Computed values

PBEsol run on GaKH (space group R-3m) finished: conventional cell volume (hexagonal axes, Z = 6) = 380.1 Å³
r2SCAN+rVV10 run on NdK2Br5 (space group Pnma) finished: conventional cell volume (Z = 4) = 1000 Å³
LDA run on Lu3LaN4 (space group Pm-3m) finished: volume of the conventional unit cell (8 atoms) = 112.3 Å³
r2SCAN+D4 run on AgSiP (space group R3m) finished: unit-cell volume (hexagonal axes, 9 atoms) = 182.9 Å³